First-principles data

tetragonal AlZr$_{6}$Hf (P4/mmm)
functional: r2SCAN meta-GGA
average Hf Bader charge: -0.48 e
average Zr Bader charge: 0.28 e
average Al Bader charge: -1.23 e